According to DD-r2SCANH with spin-orbit coupling, palladium chloride (C2/m, monoclinic) has an energy by which the lowest direct gap exceeds the band gap with the DD-r2SCANH functional of 0.47 eV.

According to DD-r2SCANH with spin-orbit coupling, Mg5CdTe2O12 (P1, triclinic) has an energy by which the lowest direct gap exceeds the band gap with the DD-r2SCANH functional of 0.07 eV.

According to DD-r2SCANH with spin-orbit coupling, AgBiO2 (R-3m, rhombohedral) has an energy by which the lowest direct gap exceeds the band gap with the DD-r2SCANH functional of 1.38 eV.

According to DD-r2SCANH with spin-orbit coupling, Zn3SeO6 (R3, rhombohedral) has an energy by which the lowest direct gap exceeds the band gap with the DD-r2SCANH functional of 0.07 eV.

At the DD-r2SCANH with spin-orbit coupling level, zinc zirconate (R3c, rhombohedral) shows an energy by which the lowest direct gap exceeds the band gap with the DD-r2SCANH functional of 0.00 eV.

At the DD-r2SCANH with spin-orbit coupling level, stolzite (PWO) shows an energy by which the lowest direct gap exceeds the band gap with the DD-r2SCANH functional of 0.12 eV.

At the DD-r2SCANH level, NaCoS2 (R-3m, rhombohedral) shows an energy by which the lowest direct gap exceeds the band gap with the DD-r2SCANH functional of 0.46 eV.

According to DD-r2SCANH, carbon dioxide-I has an energy by which the lowest direct gap exceeds the band gap with the DD-r2SCANH functional of 0.00 eV.

At the DD-r2SCANH with spin-orbit coupling level, Cs2PtSe2 (Immm, orthorhombic) shows an energy by which the lowest direct gap exceeds the band gap with the DD-r2SCANH functional of 0.48 eV.

According to DD-r2SCANH with spin-orbit coupling, CaSi2H4I2 (C2/m, monoclinic) has an energy by which the lowest direct gap exceeds the band gap with the DD-r2SCANH functional of 0.42 eV.

According to DD-r2SCANH with spin-orbit coupling, Rb2CuTaS4 (Fddd, orthorhombic) has an energy by which the lowest direct gap exceeds the band gap with the DD-r2SCANH functional of 0.18 eV.

According to DD-r2SCANH with spin-orbit coupling, bismuth orthoborate (Pna2_1, orthorhombic) has an energy by which the lowest direct gap exceeds the band gap with the DD-r2SCANH functional of 0.03 eV.

According to DD-r2SCANH with spin-orbit coupling, CaGa2Ge2O8 (P-1, triclinic) has an energy by which the lowest direct gap exceeds the band gap with the DD-r2SCANH functional of 0.00 eV.

According to DD-r2SCANH with spin-orbit coupling, CaCdSi2O6 (C2/c, monoclinic) has an energy by which the lowest direct gap exceeds the band gap with the DD-r2SCANH functional of 0.27 eV.

According to DD-r2SCANH with spin-orbit coupling, BaSbO3 (R-3, rhombohedral) has an energy by which the lowest direct gap exceeds the band gap with the DD-r2SCANH functional of 1.16 eV.

At the DD-r2SCANH with spin-orbit coupling level, RbBr2 (I4/mmm, tetragonal) shows an energy by which the lowest direct gap exceeds the band gap with the DD-r2SCANH functional of 0.02 eV.

According to DD-r2SCANH with spin-orbit coupling, CsSnI3 (Pnma) has an energy by which the lowest direct gap exceeds the band gap with the DD-r2SCANH functional of 0.00 eV.

According to DD-r2SCANH with spin-orbit coupling, tetragonal thallium indium diselenide (I4/mcm, tetragonal) has an energy by which the lowest direct gap exceeds the band gap with the DD-r2SCANH functional of 0.00 eV.

At the DD-r2SCANH with spin-orbit coupling level, Zn2Al2TaN5 (Cmc2_1, orthorhombic) shows an energy by which the lowest direct gap exceeds the band gap with the DD-r2SCANH functional of 0.00 eV.

According to DD-r2SCANH, zinc blende aluminium phosphide has an energy by which the lowest direct gap exceeds the band gap with the DD-r2SCANH functional of 2.02 eV.

According to DD-r2SCANH with spin-orbit coupling, potassium iodate (Pna2_1, orthorhombic) has an energy by which the lowest direct gap exceeds the band gap with the DD-r2SCANH functional of 0.00 eV.

According to DD-r2SCANH with spin-orbit coupling, Mg4ReN5 (I4, tetragonal) has an energy by which the lowest direct gap exceeds the band gap with the DD-r2SCANH functional of 0.07 eV.

At the DD-r2SCANH with spin-orbit coupling level, Cs2Ta3ReO12 (R3m, rhombohedral) shows an energy by which the lowest direct gap exceeds the band gap with the DD-r2SCANH functional of 0.04 eV.

At the DD-r2SCANH with spin-orbit coupling level, Al(IO3)3 (P63) shows an energy by which the lowest direct gap exceeds the band gap with the DD-r2SCANH functional of 0.11 eV.

At the DD-r2SCANH with spin-orbit coupling level, KNaAs2H4 (C2, monoclinic) shows an energy by which the lowest direct gap exceeds the band gap with the DD-r2SCANH functional of 0.04 eV.

According to DD-r2SCANH with spin-orbit coupling, Cs3NbF8 (I-42m, tetragonal) has an energy by which the lowest direct gap exceeds the band gap with the DD-r2SCANH functional of 0.01 eV.

According to DD-r2SCANH with spin-orbit coupling, BiAl(BO3)2 (R-3, rhombohedral) has an energy by which the lowest direct gap exceeds the band gap with the DD-r2SCANH functional of 0.15 eV.

According to DD-r2SCANH with spin-orbit coupling, ilmenite-type magnesium metastannate (R-3, rhombohedral) has an energy by which the lowest direct gap exceeds the band gap with the DD-r2SCANH functional of 0.21 eV.

According to DD-r2SCANH with spin-orbit coupling, Na2InGaTe4 (I-4) has an energy by which the lowest direct gap exceeds the band gap with the DD-r2SCANH functional of 0.00 eV.

At the DD-r2SCANH with spin-orbit coupling level, RaCuScSe3 (Cmcm) shows an energy by which the lowest direct gap exceeds the band gap with the DD-r2SCANH functional of 0.25 eV.

At the DD-r2SCANH with spin-orbit coupling level, CdBe(SCN)4 (C2, monoclinic) shows an energy by which the lowest direct gap exceeds the band gap with the DD-r2SCANH functional of 0.10 eV.

According to DD-r2SCANH with spin-orbit coupling, barium antimonate (P-31m, trigonal) has an energy by which the lowest direct gap exceeds the band gap with the DD-r2SCANH functional of 0.03 eV.